* zirconium platinum nickel germanide Zr4Pt3NiGe4 (space group R3m, No. 160): r²SCAN unit-cell volume (hexagonal axes) 680.6 Å³, number of atoms in the cell 36
* ordered Hf0.5Zr0.5Ge (space group Pmn21, No. 31): r²SCAN volume of the conventional unit cell 147.6 Å³, number of atoms in the cell 8
* gold bromide AuBr (space group P42/ncm, No. 138): r²SCAN+rVV10 volume of the conventional unit cell (Z = 4) 218.9 Å³
* AuPt2Sn intermetallic (space group P4/mmm, No. 123): HSE06 unit cell volume 67.64 Å³, number of atoms in the cell 4
* Zn7CdS4Se3Te (space group Pm, No. 6): Stillinger-Weber (force field) volume of the conventional unit cell 363.7 Å³, number of formula units Z 1, volume per atom 22.73 Å³
* Ge3Si3N8 (space group C2): PET-OMat-S (machine-learned potential) unit-cell volume (28 atoms) 298.8 Å³
* titanium niobium sulfide Ti2Nb7S (space group Amm2, No. 38): r²SCAN conventional cell volume 347.2 Å³, number of atoms in the cell 20, volume per atom 17.36 Å³
* silver magnesium gallium fluoride AgMgGaF6 (space group Imma, No. 74): r²SCAN unit cell volume (Z = 4) 526.3 Å³, volume per atom 14.62 Å³